Ni8Sc3La (P3m1, no. 156) / r²SCAN / density of states at the Fermi energy: 0.70 per eV per atom